Calculated properties

crystal & symmetry & method & result \\
\hline
CdZn3SeSTe2 & Cm & Stillinger-Weber (force field) & volume of the unit cell (16 atoms) 416.8 Å³; volume per atom 26.05 Å³ \\
hafnium germanide (Hf2Ge) & I4/mcm & BLYP & cell volume V (Z = 4) 242.1 Å³ \\
L12 Pd3Au & Pm-3m & WC & cell volume (Z = 1) 61.47 Å³; volume per atom 15.37 Å³ \\
hexagonal vanadium diboride & - & SevenNet-l3i5 (machine-learned potential) & unit cell volume 23.58 Å³; number of atoms in the cell 3 \\
C15H14BrNO & C2 & r2SCAN+rVV10 & cell volume V (Z = 4) 1271 Å³; volume per atom 9.930 Å³ \\
ruthenium tungsten niobium oxide (RuW2NbO8) & Cmmm & PBE & cell volume (24 atoms) 271.1 Å³; volume per atom 11.30 Å³ \\
B3PAs2 & Imm2 & PET-MAD-S 1.6 (machine-learned potential) & unit cell volume 155.6 Å³; number of formula units Z 2; volume per atom 12.96 Å³ \\
CuAu-I-type PtMn & - & optB88-vdW & conventional cell volume (Z = 1) 29.10 Å³ \\